| Crystal | Symmetry | Case | Theory | Result |
|---|---|---|---|---|
| Mg4CaGe3 | P4/mmm | - | r2SCAN meta-GGA | formation energy -0.42 eV atom⁻¹ |
| Bi4Pb7Se13 | C2/m | - | r2SCAN+rVV10 | mh* along b 0.45 m_e; hole mass along an axis tilted 13° from [101] 0.77 m_e; hole mass along an axis tilted 16° from [10−1] 1.4 m_e |
| TiCrTe4 | C2/m | - | r2SCAN+rVV10 | E_exf 21.77 meV/Å^2 |
| IrOsRbP2 | I-4m2 | - | r2SCAN meta-GGA | ε2 at 3 eV excluding the intraband (Drude) term 12; ε2 at 5 eV excluding the intraband (Drude) term 4.9 |
| UCu2Rb2S4 | C2/m | - | r2SCAN shifted to the HSE06 gap | refractive index extrapolated to infinite wavelength 2.32; high-frequency dielectric constant 5.36; refractive index at 589 nm 2.52; double refraction at long wavelengths 0.302; refractive-index anisotropy at 589 nm 0.472; photon energy hν at the 1 per micron onset of direct absorption 2.58 eV |
| Nb0.5Mn0.5B2 | P6/mmm | random mixed crystal | r2SCAN meta-GGA | mean nearest-neighbour Nb–B distance 2.43 Å; mean nearest-neighbour Mn–B distance 2.39 Å |
| GaZrGe | Cmcm | - | r2SCAN meta-GGA | average QTAIM atomic volume of Zr 14.8 Å³; average QTAIM atomic volume of Ga 18.8 Å³; average QTAIM atomic volume of Ge 20.9 Å³ |
| AuBe5-type Pt5U | - | - | r2SCAN meta-GGA | formation energy -0.63 eV atom⁻¹ |